Simulation summary

We ran r²SCAN on Ca2TiPt7As3 (space group #119) and found that its M_tot per f.u. is 0.00 μB.
When CsTi15AlSn4Bi4 (space group P-6m2) is calculated with r2SCAN+rVV10 (remark: the magnetic order is undecided), the total magnetic moment per formula unit is 1.82 μB.
We ran GGA-PBEsol on Rh5Co (space group #65) (remark: another spin order may be lower) and found that its net magnetic moment is 1.86 μB per formula unit.
We ran r2SCAN+rVV10 on CaHgO2 (space group R-3m) and found that its net moment per formula unit is 0.00 μB.
When MnIr3Pd (space group #44) is calculated with r²SCAN (remark: not the ground state), the magnetic moment is 2.87 μB per formula unit.
When rubidium metatitanate (Rb2TiO3) (space group #64) is calculated with r²SCAN, the magnetic moment per formula unit is 0.00 μB.
We ran r²SCAN on Ba2FePbO6 (space group #225) (remark: not the ground state) and found that its magnetic moment is 3.90 μB/formula unit.
We ran r²SCAN on Sr2HfRuO6 (space group #87) and found that its magnetic moment is 2.0 μB per formula unit.
We ran r2SCAN+rVV10 on VPtTe4 (space group #10) (remark: other calculations of this phase find no net moment) and found that its total magnetic moment per formula unit is 1.74 μB.
When C15 TaCo2 (space group Fd-3m) is calculated with rVV10, the magnetic moment per formula unit is 0.64 μB.
When Ruddlesden-Popper strontium orthotitanate is calculated with r²SCAN, the net magnetic moment is 0.00 μB per formula unit.
We ran r2SCAN+rVV10 on stannite copper cadmium tin sulfide (space group #121) and found that its net moment is 0.00 μB/formula unit.
We ran r²SCAN on Y9In3O2 (space group #164) (remark: the magnetic order is undecided) and found that its total magnetic moment is 3.27 μB/formula unit.
We ran r2SCAN+SOC on VNbO4 (space group #51) (remark: another spin order may be lower) and found that its net magnetic moment is 2.00 μB/formula unit.
We ran HSE on Cu2Ga2SeS3 (space group #5) and found that its total spin moment per formula unit is 0.00 μB.
We ran GGA-PBE on CrPt2AuZn2 (space group #99) and found that its total spin moment is 0.00 μB/formula unit.
We ran r2SCAN+rVV10 on TlDySe2 (space group R-3m) (remark: 4f moments left out) and found that its total spin moment is 0.00 μB/formula unit.
When Fr2KVF6 (space group #166) is calculated with r2SCAN+U, the total spin moment is 2.0 μB/formula unit.
When TiAlO3 (space group R3c) is calculated with LAK (remark: another spin order may be lower), the magnetic moment is 1.0 μB per formula unit.
When FeIr3 (space group #221) is calculated with MS2 (remark: doubtful: the cell isn't fully relaxed; other calculations of this phase find no net moment), the total spin moment is 3.18 μB per formula unit.
We ran HSE on V4S2Te3Se3 (space group Pm) (remark: another spin order may be lower) and found that its magnetic moment per formula unit is 4.01 μB.
We ran HSE on ZnMn3Te4 (space group #160) (remark: not the ground state) and found that its total spin moment is 15.00 μB/formula unit.
We ran r2SCAN+rVV10 on Zr2Te3F2 (space group #12) and found that its magnetic moment is 0.00 μB/formula unit.
We ran r²SCAN on Li8Fe2Pd9 (space group #164) (remark: the magnetic order is undecided) and found that its net moment is 0.00 μB/formula unit.
When LiMgAs (space group #216) is calculated with GGA-PBEsol, the M_tot per f.u. is 0.00 μB.
We ran GGA-PBEsol on Pr3Sn (space group Pm-3m) (remark: other calculations of this phase find no net moment) and found that its magnetic moment per formula unit is 8.05 μB.
We ran vdW-DF-cx on Re4Fe2PtNi3 (space group P4mm) (remark: another spin order may be lower) and found that its magnetic moment per formula unit is 4.24 μB.
When MnLi (space group #221) is calculated with LDA, the net magnetic moment is 0.00 μB per formula unit.
When Ta2W4Mo3 (space group #156) is calculated with r²SCAN, the net magnetic moment is 0.00 μB per formula unit.
We ran r²SCAN on ScNi3Si2 (space group #12) (remark: the magnetic order is undecided) and found that its magnetic moment is 0.2 μB per formula unit.
When Mo4Cr2TlO17 (space group #164) is calculated with PBE+U (remark: another spin order may be lower), the magnetic moment is 3.00 μB/formula unit.
When ZrTa5C5 (space group #12) is calculated with r²SCAN, the total spin moment is 0.00 μB/formula unit.